GGA-PBEsol run on Co10NiPtAl4 (space group Imm2, orthorhombic), -3% uniaxial strain along [100] finished: largest Ni–ligand distance in the first coordination shell = 2.567 Å, average strain perpendicular to the loading direction = 1.035 %
r²SCAN run on NiPtPd8Bi2 (space group C2/m, monoclinic), at 4.5 GPa finished: largest Ni–ligand distance in the first coordination shell = 2.820 Å, ΔV/V0 = -2.572 %